Simulation summary

When tetragonal Ti3Pd5 (No. 123) (under biaxial strain of +0.8% in the (110) plane) is calculated with DFT-r2SCAN, the volume is 15.5 Å³ per atom.
We ran DFT-r2SCAN on Cu2Au3Ga2 (C2/m) and found that its colour CIELAB (L*) is 88, its colour CIELAB (a*) is 0.00, its colour CIELAB (b*) is 10 and its colour CIELAB (C*) is 10.